| Formula | Space group | System | Theory | Work function [eV] |
|---|---|---|---|---|
| Ta2Ni3Ga(10-12) slab | #194 | - | DFT-r2SCAN | 4.07 |
| BaAl2Si2(001) slab | #139 | terminated by a half-occupied layer of Ba, with Si beneath | DFT-r2SCAN | 1.57 |
| Ba8CuIn2(100) slab | #12 | Ba-terminated, with Cu beneath | DFT-r2SCAN | 2.45 |
| CaPdIn2 | Cmcm | (001) surface, ending in In over CaPd | DFT-r2SCAN | 4.15 |
| Ru2Si(210) slab | #62 | Ru-terminated, with Si, Ru and Ru beneath | DFT-r2SCAN | 4.87 |
| Zr2W3Os | R-3m | (11-26) surface | DFT-r2SCAN | 3.81 |
| Fe8Zn(100) slab | #139 | 8.4 Å film | r2SCAN+rVV10 | 3.92 |
| BiMnSnO6(110) slab | #102 | O-terminated, with O, O and Bi2Mn2Sn2O6 beneath | DFT-r2SCAN | 6.17 |
| Pd2NiAu3Sn6(100) slab | #12 | 10.8 Å film | OFR2 | 4.23 |
| Ir3Sn7(321) slab | #229 | - | DFT (LDA) | 4.64 |
| SrAg5Se4 | Immm | (100) surface, 4.2 Å film | DFT-HSE06 | 5.21 |
| Ho3Al2(100) slab | #136 | terminated by a half-occupied layer of Ho, with 2 Al beneath | DFT-r2SCAN | 3.33 |
| Ho3TlN(211) slab | #221 | - | DFT-r2SCAN | 2.94 |
| Th3RuTe2 | C2/m | (001) surface | r2SCAN+rVV10 | 4.44 |
| V3Cr3Ge2(10-10) slab | #155 | 3.8 Å film | DFT-r2SCAN | 4.30 |
| Hf2Co2Ir2GaAl(001) slab | #115 | terminated by a half-occupied layer of CoIr, with HfGa beneath | DFT-r2SCAN | 4.15 |